DFT (PBEsol) gives a neutral silver interstitial in Mg2Au9Ag [No. 123] (48-atom cell) a density of states N(E) averaged over approximately EF ± 0.4 eV of 0.297 states/eV per atom.

DFT-LDA predicts that Cu3SnO4 [No. 107] has a density of states N(E) averaged over approximately EF ± 0.4 eV of 0.560 states/eV per atom and a maximum local spin moment of 0.000 Bohr magnetons.

rVV10 predicts that bromine on the sulfur site (site 1 of 2) in SnPtS2Te2 [No. 156] (1 in 8) (remark: doubtful: it relaxed to a cell whose proportions differ from the given one's by over 8%) has a density of states N(E) averaged over approximately EF ± 0.4 eV of 0.472 states/eV per atom.

r2SCAN+rVV10 predicts that NbSnTe3Se [No. 6] has a density of states N(E) averaged over approximately EF ± 0.4 eV of 0.387 states/eV per atom.